{"compound": "Pd3Au7", "space_group": "C2/m", "method": "r²SCAN", "imaginary part of the interband dielectric function at 3 eV": 11, "imaginary part of the interband dielectric function at 5 eV": 5.0}
{"compound": "ZrNiGe4", "space_group": "P4/mmm", "method": "GGA-PBEsol", "density of states within about 0.2 eV of the Fermi energy [states/eV per atom]": 0.438}